DFT results

r2SCAN+rVV10 with HSE06 band edges run on ZrSe2/MoxW1−xS2 (x = 0.75) vdW heterojunction (remark: this method failed a lab check: barrier for holes) finished: ΔEv (Mo0.75W0.25S2 relative to ZrSe2) = -0.172 eV
r2SCAN+rVV10 with HSE06 band edges run on SnSe2/HfNBr vdW heterojunction (remark: this method failed a lab check: barrier for holes) finished: ΔEv (HfNBr relative to SnSe2) = -0.484 eV
r2SCAN+rVV10 with HSE06 band edges run on HfSe2/MoSe2 vdW heterojunction (remark: this method failed a lab check: barrier for holes) finished: ΔEv (MoSe2 relative to HfSe2) = 0.244 eV
r2SCAN+rVV10 with HSE06 band edges run on CH on GaGeTe (remark: this method failed a lab check: barrier for holes) finished: ΔEv (GaGeTe relative to CH) = 0.0976 eV